Simulation summary

Within r2SCAN, Hf6Ni7Be16 [Fm-3m, no. 225] is found to have a ρ_calc of 8.33 g cm⁻³, a formation energy ΔE_cp relative to the most competing phases of 7 meV/atom, an atomization energy per atom of 4.93 eV atom⁻¹ and a DOS(E_F) of 0.20 per eV per atom.
rubidium orthoborate [P63/m, no. 176] was studied in PBE, where its ρ_calc equals 3.00 g cm⁻³ and its atomization energy per atom equals 4.40 eV atom⁻¹.
Within r2SCAN+rVV10, Cd2Br5(CN) [Cm, no. 8] is found to have a ρ_calc of 3.49 g cm⁻³, a formation energy ΔE_cp relative to the most competing phases of 366 meV/atom and an atomization energy per atom of 2.85 eV atom⁻¹.
Li2Ni3VO8 [R3m, no. 160] was studied in r2SCAN, where its ρ_calc equals 4.63 g cm⁻³, its formation energy ΔE_cp relative to the most competing phases equals 133 meV/atom and its atomization energy per atom equals 4.82 eV atom⁻¹.